First-principles data

Ga2Te2Se (space group Cc) | r2SCAN+rVV10 and r2SCAN | vibrational frequency with the highest IR intensity: 262 cm^-1 | integrated IR intensity (strongest peak): 135 km/mol | IR intensity summed over all modes: 858 km/mol | highest polar longitudinal optical phonon frequency: 280 cm^-1
BaMgTe2 (space group Pnma) | r2SCAN+rVV10 and r2SCAN | vibrational frequency with the highest IR intensity: 211 cm^-1 | integrated IR intensity (strongest peak): 202 km/mol | IR intensity summed over all modes: 1051 km/mol | highest polar longitudinal optical phonon frequency: 290 cm^-1
tetragonal double perovskite Sr2ZnWO6 | r²SCAN | vibrational frequency with the highest IR intensity: 612 cm^-1 | integrated IR intensity (strongest peak): 2508 km/mol | IR intensity summed over all modes: 10242 km/mol | highest polar longitudinal optical phonon frequency: 751 cm^-1
LiH2C5O4 (space group P-1) | r²SCAN | vibrational frequency with the highest IR intensity: 2530 cm^-1 | integrated IR intensity (strongest peak): 1870 km/mol | IR intensity summed over all modes: 7204 km/mol | highest polar longitudinal optical phonon frequency: 3212 cm^-1
Y2TeO6 (space group P212121) | r²SCAN | vibrational frequency with the highest IR intensity: 462 cm^-1 | integrated IR intensity (strongest peak): 643 km/mol | IR intensity summed over all modes: 6882 km/mol | highest polar longitudinal optical phonon frequency: 767 cm^-1
KLiYF5 (space group P21/c) | r²SCAN | vibrational frequency with the highest IR intensity: 340 cm^-1 | integrated IR intensity (strongest peak): 338 km/mol | IR intensity summed over all modes: 2060 km/mol | highest polar longitudinal optical phonon frequency: 576 cm^-1
SrGaSbO (space group P63mc) | r²SCAN | vibrational frequency with the highest IR intensity: 282 cm^-1 | integrated IR intensity (strongest peak): 858 km/mol | IR intensity summed over all modes: 1904 km/mol | highest polar longitudinal optical phonon frequency: 619 cm^-1
La2W2O9 (space group P-1) | r²SCAN | vibrational frequency with the highest IR intensity: 557 cm^-1 | integrated IR intensity (strongest peak): 1454 km/mol | IR intensity summed over all modes: 14240 km/mol | highest polar longitudinal optical phonon frequency: 921 cm^-1
FeTh2Se5 (space group C2/c) | r2SCAN and HSE06 | vibrational frequency with the highest IR intensity: 137 cm^-1 | integrated IR intensity (strongest peak): 493 km/mol | IR intensity summed over all modes: 2743 km/mol | highest polar longitudinal optical phonon frequency: 228 cm^-1
MoP2O8 (space group P21212) | r2SCAN+rVV10 and r2SCAN | vibrational frequency with the highest IR intensity: 1058 cm^-1 | integrated IR intensity (strongest peak): 2338 km/mol | IR intensity summed over all modes: 9284 km/mol | highest polar longitudinal optical phonon frequency: 1363 cm^-1
RbGeB3O7 (space group Pna21) | r²SCAN | vibrational frequency with the highest IR intensity: 1222 cm^-1 | integrated IR intensity (strongest peak): 2329 km/mol | IR intensity summed over all modes: 9005 km/mol | highest polar longitudinal optical phonon frequency: 1525 cm^-1
Ba3Sc2O5Se (space group P4/mmm) | r²SCAN | vibrational frequency with the highest IR intensity: 291 cm^-1 | integrated IR intensity (strongest peak): 4412 km/mol | IR intensity summed over all modes: 10109 km/mol | highest polar longitudinal optical phonon frequency: 778 cm^-1
Zn2NBr (space group Pna21) | r²SCAN | vibrational frequency with the highest IR intensity: 719 cm^-1 | integrated IR intensity (strongest peak): 382 km/mol | IR intensity summed over all modes: 1435 km/mol | highest polar longitudinal optical phonon frequency: 756 cm^-1
Ba3CaTa2O9 (space group P-3m1) | r²SCAN | vibrational frequency with the highest IR intensity: 175 cm^-1 | integrated IR intensity (strongest peak): 4013 km/mol | IR intensity summed over all modes: 16547 km/mol | highest polar longitudinal optical phonon frequency: 836 cm^-1
PbMo2O5(SeO3)2 (space group P-1) | r2SCAN+rVV10 and r2SCAN | vibrational frequency with the highest IR intensity: 677 cm^-1 | integrated IR intensity (strongest peak): 4116 km/mol | IR intensity summed over all modes: 15978 km/mol | highest polar longitudinal optical phonon frequency: 982 cm^-1
MoO3-II | r2SCAN+rVV10 and r2SCAN | vibrational frequency with the highest IR intensity: 534 cm^-1 | integrated IR intensity (strongest peak): 1801 km/mol | IR intensity summed over all modes: 5653 km/mol | highest polar longitudinal optical phonon frequency: 1061 cm^-1